Calculated properties

Compound; Case; Functional; Remark; Result
amorphous LaAlO3; Pb on Al's site, mean over sites; HSE06; "this method failed its lab check; a learned potential made the glass"; effective correlation energy U for charge state 0 -0.38 eV
Al40O60 glass; Ta_Al defect, averaged over sites; HSE06; "this method failed its lab check; a learned potential made the glass"; "effective correlation energy U for charge state +1 0.85 eV; effective correlation energy U for charge state 0 0.75 eV"
amorphous Nb2O5; C on O's site, mean over sites; HSE06; "this method failed its lab check; a learned potential made the glass; only 1 of 6 sites gave a value"; "effective correlation energy U for charge state 0 0.91 eV; effective correlation energy U for charge state -1 -0.40 eV"
Al25O62.5Si12.5 glass; Cu_i defect, averaged over sites; HSE06; "this method failed its lab check; a learned potential made the glass; HSE06 spreads holes too much in silica"; "effective correlation energy U for charge state +1 3.26 eV; effective correlation energy U for charge state 0 -0.90 eV"
Hf16.67O66.67Si16.67 glass; Mn_Si defect, averaged over sites; HSE06; "this method failed its lab check; a learned potential made the glass"; "effective correlation energy U for charge state 0 0.98 eV; effective correlation energy U for charge state -1 1.40 eV"
a-InGaZnO4; substitutional tin impurity at the indium site (Sn_In), site average; HSE06; "this method failed its lab check; a learned potential made the glass; only 3 of 6 sites gave a value"; effective correlation energy U for charge state 0 -1.02 eV
amorphous Zr2Al2O7; interstitial Cu, mean over sites; HSE06; "this method failed its lab check; a learned potential made the glass; only 3 of 6 sites gave a value"; "effective correlation energy U for charge state +1 2.71 eV; effective correlation energy U for charge state 0 -1.08 eV"
O66.67Zr33.33 glass; Va_Zr defect, averaged over sites; HSE06; "this method failed its lab check; a learned potential made the glass"; effective correlation energy U for charge state -3 -0.59 eV